According to PBEsol, KAlSi (space group P6$_{3}$/mmc, hexagonal) has a volume of 27.6 Å³ per atom. According to r²SCAN, Ba2TiPdO6 (space group Fm-3m) has a shear modulus (Hill average) of 100.3 GPa, a Young's modulus (Hill average) of 251.4 GPa, an elastic constant C11 of 294.9 GPa, an elastic constant C12 of 107.4 GPa and an elastic constant C44 of 105.0 GPa. According to r²SCAN+rVV10, In(101) on MgF2(100) (rutile structure) (remark: this method failed a lab check: a work of adhesion's change between two substrates) has a work of separation of 0.22 J/m², a work of adhesion (at most twice the metal's surface energy) of 0.22 J/m² and a contact angle of 125 degrees. According to r²SCAN, NaZn$_{5}$ (space group P6/mmm, hexagonal) has an interband ε2 (0.5 eV) of 44, an interband ε2 (0.75 eV) of 48, an interband ε2 (1 eV) of 58, an interband ε2 (1.25 eV) of 54, an interband ε2 (1.5 eV) of 36 and an interband ε2 (2 eV) of 11. According to r²SCAN+rVV10, ZrAt$_{2}$Br (space group Cmcm, orthorhombic) has a reflectance (450 nm) of 28 %, a reflectance (550 nm) of 20 %, a reflectance (633 nm) of 16 % and a reflectance (650 nm) of 16 %. At the rSCAN level, ScAlSi (space group Cmcm, orthorhombic) shows a formation energy of -0.64 eV per atom. According to r²SCAN+rVV10, CsRb$_{3}$Ag$_{2}$Sb$_{2}$ (space group Pm, monoclinic) has a gap slope with pressure of -11.1 meV/GPa, a calculated gap slope with log volume of 0.20 eV, a calculated least direct gap slope with log volume of 0.17 eV and a hydrostatic bulk modulus of 18.2 GPa. At the HSE06 level, nitrogen at the oxygen position (NO) in X2 phase yttrium orthosilicate (Wyckoff site 8f, x = 0.09, y = 0.5, z = 0.14) shows an emission width at 300 K (electron capture at charge 0) of 0.75 eV.